When IrAsSe [Pca2_1] is calculated with DFT-r2SCAN, the phonon contribution to the entropy (T = 50 K) is 4.8 J/(mol K), the phonon contribution to the entropy (T = 100 K) is 22.2 J/(mol K), the phonon contribution to the entropy (T = 200 K) is 58.5 J/(mol K), the phonon contribution to the entropy (T = 298 K) is 84.9 J/(mol K), the phonon contribution to the entropy (T = 600 K) is 135.0 J/(mol K) and the phonon contribution to the entropy (T = 1000 K) is 172.5 J/(mol K).

When LaFe2SnO6 [P1] is calculated with r2SCAN+U, the phonon contribution to the entropy (T = 50 K) is 15 J/(mol K), the phonon contribution to the entropy (T = 100 K) is 52 J/(mol K), the phonon contribution to the entropy (T = 200 K) is 136 J/(mol K), the phonon contribution to the entropy (T = 298 K) is 209 J/(mol K), the phonon contribution to the entropy (T = 600 K) is 362 J/(mol K) and the phonon contribution to the entropy (T = 1000 K) is 485 J/(mol K).

When CeHf3O8 [P1] is calculated with DFT-r2SCAN, the phonon contribution to the entropy (T = 50 K) is 16 J/(mol K), the phonon contribution to the entropy (T = 100 K) is 60 J/(mol K), the phonon contribution to the entropy (T = 200 K) is 157 J/(mol K), the phonon contribution to the entropy (T = 298 K) is 241 J/(mol K), the phonon contribution to the entropy (T = 600 K) is 422 J/(mol K) and the phonon contribution to the entropy (T = 1000 K) is 569 J/(mol K).

When Sr2ZnCoO2Se2 [P3m1] is calculated with DFT-r2SCAN, the phonon contribution to the entropy (T = 50 K) is 28.0 J/(mol K), the phonon contribution to the entropy (T = 100 K) is 87.2 J/(mol K), the phonon contribution to the entropy (T = 200 K) is 184.0 J/(mol K), the phonon contribution to the entropy (T = 298 K) is 252.8 J/(mol K), the phonon contribution to the entropy (T = 600 K) is 384.0 J/(mol K) and the phonon contribution to the entropy (T = 1000 K) is 484.8 J/(mol K).

We ran r2SCAN+rVV10 on CsDyS2 [R-3m] and found that its phonon contribution to the entropy (T = 50 K) is 22.8 J/(mol K), its phonon contribution to the entropy (T = 100 K) is 58.4 J/(mol K), its phonon contribution to the entropy (T = 200 K) is 113.2 J/(mol K), its phonon contribution to the entropy (T = 298 K) is 150.0 J/(mol K), its phonon contribution to the entropy (T = 600 K) is 217.6 J/(mol K) and its phonon contribution to the entropy (T = 1000 K) is 268.0 J/(mol K).

We ran r2SCAN+rVV10 on C2H7GdO8S [P-1] and found that its phonon contribution to the entropy (T = 50 K) is 17 J/(mol K), its phonon contribution to the entropy (T = 100 K) is 68 J/(mol K), its phonon contribution to the entropy (T = 200 K) is 167 J/(mol K), its phonon contribution to the entropy (T = 298 K) is 253 J/(mol K), its phonon contribution to the entropy (T = 600 K) is 452 J/(mol K) and its phonon contribution to the entropy (T = 1000 K) is 638 J/(mol K).

We ran DFT-r2SCAN on Rb2NaAl3F12 [P2_1/m] and found that its phonon contribution to the entropy (T = 50 K) is 45 J/(mol K), its phonon contribution to the entropy (T = 100 K) is 130 J/(mol K), its phonon contribution to the entropy (T = 200 K) is 290 J/(mol K), its phonon contribution to the entropy (T = 298 K) is 423 J/(mol K), its phonon contribution to the entropy (T = 600 K) is 698 J/(mol K) and its phonon contribution to the entropy (T = 1000 K) is 920 J/(mol K).

We ran DFT-r2SCAN on Ho(SeO3)Cl [Pnma] and found that its phonon contribution to the entropy (T = 50 K) is 19.2 J/(mol K), its phonon contribution to the entropy (T = 100 K) is 54.6 J/(mol K), its phonon contribution to the entropy (T = 200 K) is 115.2 J/(mol K), its phonon contribution to the entropy (T = 298 K) is 159.6 J/(mol K), its phonon contribution to the entropy (T = 600 K) is 251.4 J/(mol K) and its phonon contribution to the entropy (T = 1000 K) is 324.6 J/(mol K).